DFT results

Formula & Symmetry & Functional & Result \\
\hline
LiMgRhSn & F$\bar{4}$3m, No. 216 & DFT (r2SCAN) & unit cell volume 258.7 Å³; number of atoms in the cell 16 \\
SrFeOS & Pmmm, No. 47 & DFT (PBE) & unit cell volume (Z = 1) 74.99 Å³ \\
K$_2$ZnCdSTe$_2$ & Cm, No. 8 & DFT (PBEsol) & unit cell volume 430.4 Å³; number of formula units Z 2 \\
A15 Nb$_3$Rh & - & DFT (PBE) & unit cell volume 137.8 Å³; number of formula units Z 2 \\
Ca$_2$Al$_2$Se$_5$ & Ima2, No. 46 & MS-B86bl & unit cell volume (36 atoms) 911.7 Å³ \\
TaAl & P$\bar{3}$m1, No. 164 & SevenNet-l3i5 (machine-learned potential) & unit cell volume (Z = 2) 69.45 Å³; volume per atom 17.36 Å³ \\
Cs$_2$SrSnTe$_4$ & I$\bar{4}$2m, No. 121 & DFT (PBEsol) & unit cell volume (16 atoms) 647.5 Å³ \\
Ni$_5$Cu$_2$Zn$_2$ & C2/m, No. 12 & DFT (r2SCAN) & unit cell volume 200.5 Å³; number of formula units Z 2 \\
CsNa$_2$Bi & R$\bar{3}$m, No. 166 & HSEsol & unit cell volume (hexagonal axes, Z = 3) 463.8 Å³; volume per atom 38.65 Å³ \\
KLaP$_2$Se$_6$ & P2$_1$/c, No. 14 & r2SCAN+rVV10 & unit cell volume (40 atoms) 1081 Å³; volume per atom 27.03 Å³ \\
InGa2 & I4/mmm & hybrid DFT (HSE06) & unit cell volume 127.5 Å³; number of formula units Z 2 \\
ScAl$_2$B$_{28}$ & P1, No. 1 & DFT (r2SCAN) & unit cell volume 487.9 Å³; number of atoms in the cell 62 \\
cobalt monoboride & Pnma, No. 62 & r2SCAN-L & unit cell volume 61.52 Å³; number of formula units Z 4; volume per atom 7.690 Å³ \\
Pd$_3$Pt$_4$Al & I4/mmm, No. 139 & DFT (r2SCAN) & unit cell volume 237.4 Å³; number of formula units Z 2 \\
Mg$_6$Si$_2$NF & Fm$\bar{3}$m, No. 225 & DFT (PBEsol) & unit cell volume 621.3 Å³; number of formula units Z 4 \\
UAu2 & Cmmm & DFT (PBEsol) & unit cell volume 116.9 Å³; number of atoms in the cell 6; volume per atom 19.48 Å³ \\